{"formula": "LaYSi", "sg": "I4/mmm", "xc": "r²SCAN", "formation energy [eV/atom]": -0.62}